Simulation summary

formula, symmetry, system, theory, remark, result, experimental value
intermetallic Zn₅Ga₈Al, "I-4, no. 82", -, DFT-r2SCAN, -, number of 3p electrons per aluminum atom in filled states 1.9; occupied Al 3p band centre relative to EF -4.37 eV, -
trinickel silicide, "Pmmn, no. 59", -, DFT-r2SCAN, "metallic, and in good metals electrons carry most of the heat", ratio of bulk modulus to shear modulus 5.44; longitudinal acoustic velocity 6.06 km s⁻¹; transverse sound velocity 2.33 km s⁻¹; Debye sound velocity vD 2.64 km s⁻¹; characteristic Debye temperature Θ 360 K; minimum lattice thermal conductivity 1.2 W m⁻¹ K⁻¹, -
intermetallic Pt₂Pd₂Fe₃Co₃, "Pmn2₁, no. 31", 2 + 2 superlattice, DFT-r2SCAN, -, electronic DOS in a window of about ±0.4 eV centered on the Fermi energy 0.725 states/eV per atom; spin polarization near EF -61.86 %; maximum local spin moment 3.103 Bohr magnetons, -
(H₃O)₂SO₄·6H₂O, "Cc, no. 9", -, r²SCAN+rVV10, -, me* (2° from c*) 0.56 m_0; effective electron mass m*e (⊥ to that direction) 0.55 m_0, -
potassium manganese rhenium oxide (K₃MnRe₂O₉), "P-3m1, no. 164", -, DFT-HSE06, -, maximum absolute local magnetic moment on Mn (atomic-sphere integration) 4.19 Bohr magnetons; maximum absolute local magnetic moment on Re (atomic-sphere integration) 0.17 Bohr magnetons, -
C7H18Br2N4OPdS, P-1, -, r²SCAN+rVV10, -, number of 4p electrons per bromine atom in filled states 5.6; occupied Br 4p band centre relative to the VBM -1.33 eV, -
A15 trivanadium silicide, "Pm-3n, no. 223", -2% uniaxial strain along [110], r²SCAN+D3(BJ)-ATM, -, "electronic DOS in a window of about ±0.2 eV centered on the Fermi energy 1.296 states/eV per atom; strain energy 0.710 meV per atom; uniaxial stress (+ tensile, − compressive) -2.352 GPa", -
boron nitride, "Fmm2, no. 42", at 1 GPa, rev-vdW-DF2, -, lowest optical-branch frequency at the BZ center (negative for an imaginary mode) 739.1 1/cm, -
magnetite (Fe3O4), Fd-3m, at 20 GPa, AM05, "doubtful: the run may have ended in a false, metastable or unconverged electronic or spin state", maximum local spin moment 3.218 Bohr magnetons, "Fe3O4 (Fd-3m) at ambient pressure: ordered moment = 3.6 μB (single crystal, for Fe, 298 K, B (octahedral) site, possibly 1.2% Ti, room temperature uncertain)"
Sr3Au3Ga8, C2/m, -, DFT-r2SCAN, -, density of states at the Fermi level with spin-orbit coupling 0.31 per eV per atom, -
interface of Al₀.₃₁₂₅Ga₀.₆₈₇₅As₀.₆₂₅P₀.₃₇₅ with Al₀.₃₇₅Ga₀.₆₂₅As₀.₁₈₇₅P₀.₈₁₂₅ grown on In₀.₁₈₇₅Ga₀.₈₁₂₅P(001), -, -, HSE06+SOC, -, conduction band offset of Al₀.₃₇₅Ga₀.₆₂₅As₀.₁₈₇₅P₀.₈₁₂₅ with respect to Al₀.₃₁₂₅Ga₀.₆₈₇₅As₀.₆₂₅P₀.₃₇₅ -0.139 eV; valence band offset of Al₀.₃₁₂₅Ga₀.₆₈₇₅As₀.₆₂₅P₀.₃₇₅ with respect to Al₀.₃₇₅Ga₀.₆₂₅As₀.₁₈₇₅P₀.₈₁₂₅ 0.307 eV; calculated band gap Eg of Al₀.₃₁₂₅Ga₀.₆₈₇₅As₀.₆₂₅P₀.₃₇₅ 1.907 eV; calculated band gap Eg of Al₀.₃₇₅Ga₀.₆₂₅As₀.₁₈₇₅P₀.₈₁₂₅ 2.075 eV, -
Sc2PtSi, Amm2, -, DFT-r2SCAN, -, D(EF) 0.45 per eV per atom, -
intermetallic MgRh₄Zn₂In, "P4/mmm, no. 123", -, DFT-r2SCAN, -, number of 4d electrons per rhodium atom in filled states 8.7; occupied Rh 4d band centre relative to EF -1.91 eV; number of 3d electrons per zinc atom in filled states 10; occupied Zn 3d band centre relative to EF -6.70 eV; number of 5s electrons per indium atom in filled states 1.2; occupied In 5s band centre relative to EF -6.34 eV, -
Hf₂N₂S, "Immm, no. 71", point defect Mn_Hf, r²SCAN with HSE06 band edges, further charges may be stable, zero-phonon line for hole capture in charge state -2 1.98 eV, -
Sc2Ni2Si, C2/c, -, DFT-r2SCAN, -, interband part of Im ε(ω) at a photon energy of 3 eV 13; interband part of Im ε(ω) at a photon energy of 5 eV 8.4, -
HfNb2Te2, I4/mmm, -, r²SCAN+rVV10, -, principal EFG component Vzz at the Hf site 22.1 ×10²¹ V/m²; Hf-site field-gradient asymmetry parameter 0.00; Hf quadrupolar coupling constant CQ (absolute value) 1801 MHz; maximum hafnium nuclear quadrupole resonance (NQR) frequency 386 MHz; principal EFG component Vzz at the Nb site 1.08 ×10²¹ V/m²; Nb-site field-gradient asymmetry parameter 0.00, -
CsZr2As2N, I4/mmm, -, DFT-r2SCAN, -, atomic volume 26 Å³ per atom, -
potassium copper hafnium sulfide (KCuHfS₃), "Cmcm, no. 63", -, "Meep, on r²SCAN with the gap of HSE06", -, extinction ratio of the wire grid at 193 nm 37.2 dB; wire grid polarizer transmission (193 nm) 23 %, -
B2 MnPd, -, -, PBEsol+DMFT, -, largest long-lived d-shell local moment in the paramagnetic state 3.908 Bohr magnetons; highest instantaneous on-site magnetic moment of the d electrons 3.992 Bohr magnetons, -
LaBi₂Cu₃O₃S₃(012) surface, "Pmmn, no. 59", -, DFT-r2SCAN, -, valence band maximum below the vacuum level 3.8 eV, -
Ba2AcNpO6, P21/c, -, r²SCAN shifted to the HSE06 gap, -, static refractive index n(0) 1.95; clamped-ion dielectric permittivity ε(∞) 3.80; RI at 589 nm 1.98; Δn(λ → ∞) 0.022; refractive-index anisotropy at 589 nm 0.022; constringence 39, -
barium silver gold antimonide (BaAgAuSb₂), "I-4m2, no. 119", -, r²SCAN+rVV10, -, number of 5s electrons per antimony atom in filled states 1.7; occupied Sb 5s band centre relative to EF -10.06 eV; number of 5p electrons per antimony atom in filled states 4.0; occupied Sb 5p band centre relative to EF -3.58 eV, -
intermetallic MgAg₃, "I4/mmm, no. 139", -, DFT-r2SCAN, -, L* (CIELAB colour) 96; a* (CIELAB colour) -6; CIELAB b* 30; metric chroma C*ab 31, -
AuIn4AlSe8, P-42m, -, PET-OMAD-S (machine-learned potential), -, formation enthalpy -0.5 eV/atom, -